Computed values

P-type transport in AgAuP3 (C2/m) was studied in r²SCAN+SOC (remark: The undoped crystal's own electrons and holes change the coefficient by 10 μV/K or more up to 10¹⁸ per cm³ at 300 K, up to 10¹⁹ at 600 K and up to 10²⁰ at 900 K, and the second set's often at heavier doping and lower temperature too. Those values, of which some even have their sign reversed, hang on the gap, and on giving electrons and holes the same relaxation time. r2SCAN usually makes a gap too narrow. HSE06 gives these bands a gap of 0.56 eV), where its Seebeck coefficient at 900 K (doping 1e+18 per cm³) equals -75 μV/K, its Seebeck coefficient at 900 K (doping 1e+19 per cm³) equals 14 μV/K, its Seebeck coefficient at 900 K (doping 1e+20 per cm³) equals 174 μV/K and its Seebeck coefficient at 900 K (doping 1e+21 per cm³) equals 85 μV/K. a film of 1T'-MoTe2 (001) on rhombohedral BaSnF6 (11-20) was studied in r²SCAN+rVV10 with HSE06 band edges (remark: this method failed a lab check: a barrier's change between two metals on one substrate), where its electron barrier equals 1.45 eV and its hole barrier equals 6.30 eV. Within GGA-PBEsol, Ca2Rh3In (R-3m) is found to have a logarithmic mean energy of the phonons that couple of 11.2 meV, a London penetration depth without defects of 64 nm, a coherence length without defects of 558 nm and a product of λ and the phonons' mean square energy of 73 meV². Sr4AgTi3O12 (Im-3m) was studied in r²SCAN (remark: metallic, and in good metals electrons carry most of the heat), where its bulk over shear modulus equals 1.90, its longitudinal sound speed equals 7.35 km/s, its transverse sound speed equals 4.09 km/s, its mean sound speed equals 4.55 km/s, its Debye temperature equals 589 K and its minimum lattice thermal conductivity equals 1.6 W/(m K). Within r²SCAN+U+rVV10, Na2Mn3Br6Cl2 (R-3m) is found to have an electrons per atom (filled shells, Mn 3d) of 5.2, a band centre from the valence band top (filled shells, Mn 3d) of -3.18 eV, an electrons per atom (filled shells, Br 4p) of 5.6, a band centre from the valence band top (filled shells, Br 4p) of -1.96 eV, an electrons per atom (filled shells, Cl 3p) of 5.6 and a band centre from the valence band top (filled shells, Cl 3p) of -2.85 eV. Within r²SCAN, Sc4Ga3Si (Pmm2) is found to have a field gradient Vzz (Si) of -1.58 ×10²¹ V/m² and a field gradient's asymmetry (Si) of 0.61. Within HSE, Ba2SrPbPt2O6 (Cm) ((010) plane strained biaxially by +1.6%) is found to have a computed smallest direct gap of 2.091 eV, an energy relative to the unstrained cell of 4.482 meV/atom and a mean in-plane stress, positive in tension of 2.590 GPa. Within r²SCAN, CaYAu2In4 (Amm2) is found to have a plasma frequency of 3.51 eV, a rms Fermi velocity of 6.82 ×10⁵ m/s, a resistivity times mean free path of 28.5 ×10⁻¹⁶ Ω m², a lowest plasma frequency of 3.14 eV, a highest plasma frequency of 3.89 eV and a resistivity times mean free path along best axis of 23.0 ×10⁻¹⁶ Ω m². P-type transport in CdZnTeSe (I212121) was studied in r²SCAN+SOC (remark: The undoped crystal's own electrons and holes change the coefficient by 10 μV/K or more up to 10¹⁸ per cm³ at 900 K, and the second set's often at heavier doping and lower temperature too. Those values hang on the gap, and on giving electrons and holes the same relaxation time. r2SCAN usually makes a gap too narrow. HSE06 gives these bands a gap of 1.41 eV), where its Seebeck coefficient at 900 K (doping 1e+18 per cm³) equals 628 μV/K, its Seebeck coefficient at 900 K (doping 1e+19 per cm³) equals 442 μV/K, its Seebeck coefficient at 900 K (doping 1e+20 per cm³) equals 255 μV/K and its Seebeck coefficient at 900 K (doping 1e+21 per cm³) equals 110 μV/K. Au2CrO2 (P-3m1) was studied in CHGNet 0.3.0 (machine-learned potential), where its lowest optical phonon at the zone centre (negative if imaginary) equals -25.99 cm⁻¹. C12H10O4S2 (P-1) was studied in r²SCAN+rVV10, where its electron mass (at 8° from b) equals 1.8 m_e, its electron mass (at 6° from c) equals 6.2 m_e and its electron mass (at 6° from the normal to the bc plane) equals 9.4 m_e. C21H21OP (R3) was studied in r²SCAN+rVV10, where its field gradient Vzz (P) equals -1.44 ×10²¹ V/m², its field gradient's asymmetry (P) equals 0.00, its field gradient Vzz (O) equals 8.05 ×10²¹ V/m², its field gradient's asymmetry (O) equals 0.00, its quadrupole coupling size (O) equals 4.98 MHz and its highest NQR line (O) equals 1.49 MHz. clinopyroxene zinc metasilicate (C2/c) was studied in Boltzmann equation in r²SCAN, where its share of the lattice thermal conductivity that is tunnelling between modes at 300 K by the Boltzmann equation in r2SCAN equals 17.43 %, its ratio of the best direction's lattice thermal conductivity to the worst's at 300 K by the Boltzmann equation in r2SCAN equals 2.77, its lattice thermal conductivity in its worst direction at 300 K by the Boltzmann equation in r2SCAN equals 2.02 W/(m K), its mean width of the phonons, as a share of their frequency, at 300 K by the Boltzmann equation in r2SCAN equals 3.07 % and its mean lattice thermal conductivity in r2SCAN at 300 K equals 3.3 W/(m K). Within r²SCAN shifted to the HSE06 gap, InGeTaS5 (P-1) is found to have a refractive index at long wavelengths of 2.98, an electronic permittivity of 8.88, a refractive index at 589 nm of 3.46, a birefringence at long wavelengths of 0.643, a birefringence at 589 nm of 1.259 and an onset of direct absorption at 1 per μm of 1.31 eV. Within r²SCAN+rVV10, Hg4CdTeSe4 (I-4m2) is found to have a formation energy of -0.3 eV per atom. Within r²SCAN+rVV10, a cubic SrO (100)/monoclinic As2Te3 (001) stack, fit 2 is found to have a work of separation of 0.471 J/m², a shortest distance across of 1.80 Å and an interface dipole of -1.64 eV. Ba2AgO (P21/c) was studied in r²SCAN+rVV10, where its field gradient Vzz (Ag) equals 7.09 ×10²¹ V/m², its field gradient's asymmetry (Ag) equals 0.60, its field gradient Vzz (O) equals -0.68 ×10²¹ V/m², its field gradient's asymmetry (O) equals 0.88, its quadrupole coupling size (O) equals 0.418 MHz and its highest NQR line (O) equals 0.113 MHz. Mn2NiAl3 (P4/mmm) was studied in BLYP, where its magnetic moment equals 0.7 μB per atom. Within r²SCAN, the (001) surface of LaRh2Si2 (I4/mmm) (ending in Si over 2 Rh) is found to have a work function of 4.7 eV. P-type transport in Sc2GeTe4 (C2/m) was studied in HSE06+SOC, where its highest power factor over relaxation time (300 K) equals 6.2 ×10¹⁰ W/(m K² s), its highest power factor over relaxation time (600 K) equals 21 ×10¹⁰ W/(m K² s) and its highest power factor over relaxation time (900 K) equals 38 ×10¹⁰ W/(m K² s). Within HSE, V_In[0] (next to 1 Ge and 2 In) in Ba3In4Ge2 (C2/m) (27-atom host supercell, chemical potentials taken from the elemental phases) (remark: doubtful: it includes the strain energy of another functional's geometry) is found to have a formation energy of 1.2 eV. Within r²SCAN+rVV10, BaAgScTe3 (P21/m) is found to have a nearest neighbours (Ag–Te) of 2.81 Å, a nearest neighbours (Sc–Te) of 2.92 Å and a nearest neighbours (Ba–Te) of 3.45 Å. InZr4S8 (R-3m) was studied in r²SCAN+rVV10, where its states at the Fermi level per eV per atom of its element (In 5s) equals 0.081, its states at the Fermi level per eV per atom of its element (In 5p) equals 0.032, its states at the Fermi level per eV per atom of its element (Zr 4d) equals 0.70 and its states at the Fermi level per eV per atom of its element (S 3p) equals 0.090. Zr2PtAuAl2 (P-6m2) was studied in r²SCAN, where its shear modulus equals 65.5 GPa, its Young's modulus equals 171 GPa, its Poisson ratio equals 0.30, its density equals 9.67 g/cm³, its hydrostatic bulk modulus equals 140 GPa and its universal anisotropy index equals 0.42.